{"compound": "ZnGe(PO4)2", "space_group": "C2/m, No. 12", "system": "at 300 K", "method": "r2SCAN meta-GGA", "median τ of heat-carrying phonons along the κ_max direction [ps]": 1.4}